Computed values

[r²SCAN+rVV10] K2ReCl4F2 [I4/mmm]: mean Re spin moment together with the spin it induces in its surroundings = 3 μ_B
[HSE] La4CoO8 [Cmmm]: theoretical band-gap energy = 2.39 eV
[r²SCAN] orthorhombic SnMg2Ca8 [Immm]: width of the energy range where the principal components of Re ε differ in sign = 0.00 eV, avg. Im ε_inter for λ from 800 to 2500 nm = 31
[LDA (VWN)] triclinic SiAsS [P-1]: theoretical band-gap energy = 1.19 eV
[rev-vdW-DF2] monoclinic ordered Sn0.5Ge0.5S0.25Se0.75 [Pm], 4 + 4 superlattice: formation energy per atom = -0.38 eV/atom
[r²SCAN] BaPt2Ag [R-3m]: volume = 25.5 A^3/atom
[HSE] tetragonal ordered PbSn0.5Si0.5As2 [I-4]: theoretical band-gap energy = 0.39 eV
[r²SCAN] orthorhombic LaGe5 [Immm]: abs. cross section per particle volume (small sphere in water, 400–700 nm) = 9.9 μm²/μm³, abs. cross section per particle volume (small sphere in water, 700–1350 nm) = 3.5 μm²/μm³